Calculated properties

Formula  Space group  Functional  Result
BaGaSnH  P3m1, no. 156  r²SCAN  calculated minimum vertical gap between the valence and conduction bands 0.55 eV
trirutile lithium hexafluorogermanate  -  r²SCAN  calculated minimum vertical gap between the valence and conduction bands 7.25 eV
K2Ta2WO9  P31m, no. 157  HSE06  calculated minimum vertical gap between the valence and conduction bands 3.91 eV; calculated electronic band gap E_g with SOC included 3.26 eV
K2MnO4  C2/m  r2SCAN+U  calculated minimum vertical gap between the valence and conduction bands 0.50 eV
RbInO2  I-42d, no. 122  HSE06  calculated minimum vertical gap between the valence and conduction bands 3.16 eV
GeSi2O6  I-42d, no. 122  HSE06  calculated minimum vertical gap between the valence and conduction bands 7.07 eV
BaCaBe4N4  P4/nbm, no. 125  HSE06  calculated minimum vertical gap between the valence and conduction bands 2.78 eV
BiCuOSe (bismuth copper oxyselenide)  P4/nmm, no. 129  HSE06  calculated minimum vertical gap between the valence and conduction bands 1.32 eV
PdSnF6  R-3, no. 148  r²SCAN  calculated minimum vertical gap between the valence and conduction bands 2.48 eV
Na3(SH)(SeH)2  Cm, no. 8  HSE06  calculated minimum vertical gap between the valence and conduction bands 3.84 eV
LuYS3  Imm2  HSE06  calculated minimum vertical gap between the valence and conduction bands 2.97 eV
ClO2F7  C2, no. 5  HSE06  calculated minimum vertical gap between the valence and conduction bands 5.37 eV
Pb3SnO2F4  P21/m, no. 11  PBE  calculated minimum vertical gap between the valence and conduction bands 2.52 eV
RaBaTe2  R-3m, no. 166  HSEsol  calculated minimum vertical gap between the valence and conduction bands 2.61 eV; mass per unit volume 5.83 g/cc; decomposition energy (negative if stable) 2 meV atom⁻¹
AgMgInBr6  R3, no. 146  HSE06  calculated minimum vertical gap between the valence and conduction bands 3.20 eV
Li2HgGeO4  I-42m, no. 121  PBEsol  calculated minimum vertical gap between the valence and conduction bands 1.60 eV